Ac₂SeS₂ (No. 62) / r²SCAN+D4 / formation enthalpy -2.50 eV atom⁻¹
Li₂Cu₂Nb₅S₁₀ (No. 8), non-spin-polarized / r²SCAN+rVV10 / formation enthalpy -1.25 eV atom⁻¹
Li₂BaGeSe₄ (No. 121), non-spin-polarized / DFT-PBE / formation enthalpy -1.17 eV atom⁻¹
SrGeV₂O₈ (No. 12) / DFT-r2SCAN / formation enthalpy -2.57 eV atom⁻¹
Cs₂S₂ (No. 71) / r²SCAN+rVV10 / formation enthalpy -1.15 eV atom⁻¹
antifluorite Li₂Te (No. 225) / DFT-r2SCAN / formation enthalpy -1.20 eV atom⁻¹ [measured: formation enthalpy = -85 kcal/mol (298 K)]
LaBeB₃O₇ (No. 7) / DFT-PBEsol / formation enthalpy -2.87 eV atom⁻¹
Mg₃Pd₂Bi (No. 123) / DFT-r2SCAN / formation enthalpy -0.50 eV atom⁻¹
TaWMo (No. 156) / AM05 / formation enthalpy -0.10 eV atom⁻¹
Ra₂IrH₄ (No. 71) / DFT-r2SCAN / formation enthalpy -0.49 eV atom⁻¹
Ba₂CaZr₃O₉ (No. 38) / DFT-PBEsol / formation enthalpy -3.54 eV atom⁻¹
TiI₃Br (No. 7) / r²SCAN+D4 / formation enthalpy -0.97 eV atom⁻¹
Ta₃W₄Al (No. 139) / DFT-PBE / formation enthalpy 0.01 eV atom⁻¹
RePdAl₂ (No. 225) / DFT-r2SCAN / formation enthalpy -0.47 eV atom⁻¹
CdTe (No. 87) / DFT-PBE / formation enthalpy -0.37 eV atom⁻¹ [measured: CdTe (zincblende, F-43m): formation enthalpy = -22.1 kcal/mol]
LiNi₃B (No. 221) / DFT-r2SCAN / formation enthalpy -0.10 eV atom⁻¹